- rhombohedral Hf2NiGa3 (R-3m, rhombohedral): DFT-r2SCAN cell volume V (hexagonal axes, Z = 3) 283.0 Å³, volume per atom 15.72 Å³
- MgTe (F-43m): SevenNet-l3i5 (machine-learned potential) cell volume V (8 atoms) 276.9 Å³, volume per atom 34.62 Å³
- tetragonal CaFeSi (P4/nmm, tetragonal): DFT-r2SCAN cell volume V 115.3 Å³, number of atoms in the cell 6
- hexagonal Y3PtIn3Sn2 (P-62m, hexagonal): DFT-PBEsol cell volume V 212.5 Å³, number of formula units Z 1
- hexagonal SnTaS2 (P63/mmc, hexagonal): DFT-r2SCAN cell volume V 168.1 Å³, number of formula units Z 2
- tetragonal BaSrHfSnO6 (P42/mmc, tetragonal): PET-MAD-S 1.6 (machine-learned potential) cell volume V (20 atoms) 280.3 Å³, volume per atom 14.02 Å³
- Y2GaSi2 (P4/mbm): DFT-HSE06 cell volume V (10 atoms) 204.3 Å³
- tetragonal NbMnPt2 (I4/mmm, tetragonal): SevenNet-l3i5 (machine-learned potential) (remark: not the ground state) cell volume V (8 atoms) 123.7 Å³
- monoclinic Sr2UHfP4 (P2/m, monoclinic): DFT-r2SCAN cell volume V (Z = 1) 194.2 Å³
- YScCu2O2Se2 (P4mm): r2SCAN+D3(BJ)-ATM cell volume V 123.0 Å³, number of atoms in the cell 8
- orthorhombic TiHf2TaSi4 (Pmmm, orthorhombic): DFT-r2SCAN cell volume V (Z = 1) 129.7 Å³, volume per atom 16.21 Å³
- tetragonal aluminium niobate (AlNbO4) (P-4m2, tetragonal): CHGNet 0.3.0 (machine-learned potential) cell volume V (Z = 1) 61.74 Å³, volume per atom 10.29 Å³
- monoclinic La3Co2Ga3 (C2/m, monoclinic): DFT-r2SCAN cell volume V 349.7 Å³, number of formula units Z 2
- Hf3TaS6TeSe (Cm): rVV10 cell volume V (Z = 2) 566.5 Å³, volume per atom 23.61 Å³
- trigonal BaMnZnF6 (P312, trigonal): DFT-r2SCAN cell volume V (Z = 1) 144.1 Å³
- tetragonal Ag8Cu8Hg8FeGe7S32 (I-4, tetragonal): DFT-r2SCAN cell volume V 2737 Å³, number of atoms in the cell 128
- MgZn3O4 (R3m): DFT-r2SCAN cell volume V (hexagonal axes) 283.2 Å³, number of atoms in the cell 24
- zinc-blende GaAs (F-43m): DFT (LDA) cell volume V 177.7 Å³, number of atoms in the cell 8
- orthorhombic CaLa2Pd (Pnma, orthorhombic): DFT-r2SCAN cell volume V 521.3 Å³, number of formula units Z 4, volume per atom 32.58 Å³
- tetragonal AlBN2 (P-4m2, tetragonal): TPSS cell volume V (Z = 1) 32.63 Å³
- monoclinic K2GaScO4 (P2/m, monoclinic): DFT-r2SCAN cell volume V (Z = 1) 103.1 Å³
- rhombohedral Y3O (R-3c, rhombohedral): DFT-PBEsol cell volume V (hexagonal axes, Z = 6) 535.7 Å³
- rhombohedral Ag2SnCdCl6 (R3, rhombohedral): DFT-PBEsol cell volume V (hexagonal axes) 739.8 Å³, number of atoms in the cell 30
- orthorhombic Ru2AsTe (Pmm2, orthorhombic): DFT (LDA) cell volume V (Z = 1) 68.98 Å³
- orthorhombic BaSr2Ni (Pnna, orthorhombic): DFT-r2SCAN cell volume V (16 atoms) 706.7 Å³
- orthorhombic KSrRhNbO6 (Fddd, orthorhombic): DFT-PBEsol cell volume V (160 atoms) 1963 Å³
- orthorhombic FeCo2Pt (Pmm2, orthorhombic): EAM (force field) cell volume V (4 atoms) 46.40 Å³
- orthorhombic Cd2Hg2ZnS5 (Imm2, orthorhombic): PBE+D3 cell volume V 483.7 Å³, number of formula units Z 2
- orthorhombic CuCd2AuS4 (Cmmm, orthorhombic): r2SCANh cell volume V 309.0 Å³, number of formula units Z 2
- FeCo2Rh (I-4m2): DFT-PBEsol cell volume V (8 atoms) 91.65 Å³
- tetragonal AlLaSn (I4/mmm, tetragonal): DFT-r2SCAN cell volume V (Z = 4) 321.9 Å³, volume per atom 26.82 Å³
- monoclinic Ba4AsSe2F (P2/m, monoclinic): PET-MAD-S 1.6+D3(BJ) (machine-learned potential) cell volume V 271.6 Å³, number of atoms in the cell 8